We ran PET-OMat-S (machine-learned potential) on ScNiRh2B2 (Cccm) (remark: doubtful: the cell and its end members may not have kept one structure) and found that its mixing energy relative to ScRh₃B₂ and ScNi₃B₂ in the P6/mmm structure is 24.05 meV atom⁻¹.